Computed values

With r²SCAN, we obtain for CdGaON [Pmn21] a unit-cell volume of 106.9 Å³ and a number of atoms in the cell of 8.

Calculations on La$_6$Si$_{11}$ [P2$_1$/c, no. 14] with r²SCAN yield a unit-cell volume (68 atoms) of 1542 Å³ and a volume per atom of 22.67 Å³.

Calculations on CoVSiO$_5$ [Cc, no. 9] with r2SCAN+U yield a unit-cell volume (32 atoms) of 357.4 Å³ and a volume per atom of 11.17 Å³.

Calculations on Ag$_6$TaNbS$_8$ [P$\bar{4}$m2, no. 115] with r2SCAN-L yield a unit-cell volume of 455.2 Å³, a number of formula units Z of 1 and a volume per atom of 28.45 Å³.

Calculations on LiBiSe$_3$ [R$\bar{3}$c, no. 167] with GGA-PBEsol yield a unit-cell volume (hexagonal axes, Z = 6) of 721.7 Å³.

Calculations on Ir$_4$CuPd$_3$ [C222, no. 21] with r²SCAN yield a unit-cell volume of 225.1 Å³, a number of formula units Z of 2 and a volume per atom of 14.07 Å³.

Calculations on Ba$_5$OS$_4$ [I4, no. 79] with r²SCAN yield a unit-cell volume of 619.8 Å³, a number of formula units Z of 2 and a volume per atom of 30.99 Å³.

Calculations on NaLi$_3$Nb$_4$O$_{12}$ [R3, no. 146] with GGA-PBEsol yield a unit-cell volume (hexagonal axes) of 656.2 Å³, a number of formula units Z of 3 and a volume per atom of 10.94 Å³.

With LDA, we obtain for hcp Si [P6$_3$/mmc, no. 194] a unit-cell volume (2 atoms) of 27.87 Å³.

With GGA-PBEsol, we obtain for PdAu$_2$In$_6$ [C2/c, no. 15] a unit-cell volume (36 atoms) of 807.5 Å³.

With r2SCAN+rVV10, we obtain for BaAg$_2$Te$_2$ [Pnma, no. 62] a unit-cell volume (20 atoms) of 593.8 Å³.

With r²SCAN, we obtain for SrNbCN [P4/nmm] a unit-cell volume of 129.0 Å³ and a number of formula units Z of 2.